Calculated properties

At the HSE06 hybrid DFT level, Sr2Ag2BiP (P3m1) shows a calculated band gap including spin-orbit coupling of 0.00 eV.